First-principles data

According to r2SCAN, PdAu2Bi (#59) has an elastic constant (C44) of 15.2 GPa, an elastic constant (C55) of 31.2 GPa and an elastic constant (C66) of 25.1 GPa.
At the HSE06+SOC level, p-type conduction in Sr6N2Te3 (#139) shows a highest power factor over relaxation time (300 K) of 12 ×10¹⁰ W/(m K² s), a highest power factor over relaxation time (600 K) of 27 ×10¹⁰ W/(m K² s) and a highest power factor over relaxation time (900 K) of 41 ×10¹⁰ W/(m K² s).
According to r2SCAN+rVV10, I-42d ZnSnAs2(101) on C2/m AlWO4(20-1) has a work of separation of 0.526 J/m², a shortest distance across of 2.04 Å and an interface dipole of -0.903 eV.
At the r2SCAN+U level, a (010)-oriented FeSbO4 surface (#65) shows a surface energy of 0.63 J/m².
According to r2SCAN, CaAu3Si (#129) (remark: metallic, and in good metals electrons carry most of the heat) has a bulk over shear modulus of 4.02, a longitudinal sound speed of 3.41 km/s, a transverse sound speed of 1.47 km/s, a mean sound speed of 1.67 km/s, a Debye temperature of 182 K and a minimum lattice thermal conductivity of 0.47 W/(m K).
According to r2SCAN, CaCo2Ga (#51) has a plasma frequency of 4.33 eV, a rms Fermi velocity of 5.01 ×10⁵ m/s, a resistivity times mean free path of 15.7 ×10⁻¹⁶ Ω m², a lowest plasma frequency of 3.98 eV, a highest plasma frequency of 4.84 eV and a resistivity times mean free path along best axis of 11.6 ×10⁻¹⁶ Ω m².
According to r2SCAN+rVV10, Cs2AgRuCl6 (#225) has an electron effective mass of 12.00 electron masses.
At the r2SCAN level, GaAsO3 (Cm) shows a refractive indices for light polarised (at θ = 60° from z and φ = 180° from x) of 1.917, a refractive indices for light polarised (along b) of 1.974 and a refractive indices for light polarised (at θ = 30° from z and φ = 0° from x) of 1.978.
According to r2SCAN, scheelite-type CaMoO4 (I41/a) has a lattice thermal conductivity in its best direction at 300 K by the Boltzmann equation in r2SCAN of 3.60 W/(m K).
At the r2SCAN+rVV10 level, melt-quenched amorphous Si-Sr-Al-O (cation ratio Si:Sr:Al = 61:20:19) (remark: a learned potential made the glass; this method failed its lab check; its conductivities tend to be low) shows a Allen-Feldman thermal conductivity (600 K) of 0.917 W/(m K).
According to r2SCAN, Sr6YGa(BO3)6 (#148) has an electron density of states mass of 0.54 m_e, an effective density of conduction states at 300 K of 1e+19 per cm³, a distance to the next conduction band of 0.79 eV, a hole mass of 21 m_e, a hole density of states mass of 23 m_e and an effective density of valence states at 300 K of 2.7e+21 per cm³.
At the r2SCAN level, L12 HfAl3 (Pm-3m) shows a theoretical band gap with spin-orbit coupling of 0.00 eV. Experiment gives HfAl3 (I4/mmm) a band gap of 0 eV (metallic, no gap).
According to PBEsol, Li2InAlSe4 (I-4) has a bulk modulus of 36 GPa.
According to r2SCAN, Ni5Ir (#8) has an electrons per atom (filled shells, Ni 3d) of 8.8, a band centre from the Fermi level (filled shells, Ni 3d) of -2.28 eV, an electrons per atom (filled shells, Ir 5d) of 8.0 and a band centre from the Fermi level (filled shells, Ir 5d) of -3.91 eV.
According to r2SCAN, GaSbO4 (#109) has an electrons per atom (filled shells, Sb 5p) of 1.1, a band centre from the valence band top (filled shells, Sb 5p) of -5.10 eV, an electrons per atom (filled shells, O 2p) of 5.0 and a band centre from the valence band top (filled shells, O 2p) of -2.91 eV.
At the r2SCAN level, NbVFe2 (#123) shows a reflectance (450 nm) of 53 %, a reflectance (550 nm) of 52 %, a reflectance (633 nm) of 56 % and a reflectance (650 nm) of 57 %.